compound & symmetry & method & net magnetic moment [μB per formula unit] & saturation magnetisation μ_0M_s [T] & DOS spin polarization at E$_F$ [%] \\
\hline
Rb2CmBr6 & P-3m1 & r2SCAN+rVV10 & 6 & 0.23 & 99 \\